Simulation summary

Task: estimate the hybrid DFT (HSE06) result for tetragonal Hf4MoPd3 in P4/mmm.
Answer: density of states within about 0.2 eV of the Fermi energy 0.671 states/eV per atom

Task: estimate the DFT (LDA) result for tetragonal MgZrAg in P4/nmm.
Answer: density of states within about 0.2 eV of the Fermi energy 0.411 states/eV per atom

Q: What does TM give for Ta2NbWS6 in R3?
A: The density of states within about 0.2 eV of the Fermi energy is 0.561 states/eV per atom.

Task: estimate the DFT (LDA) result for hexagonal Mo2Ga2C in P63/mmc (uniaxial [0001] strain of +0.8%).
Answer: density of states within about 0.2 eV of the Fermi energy 0.413 states/eV per atom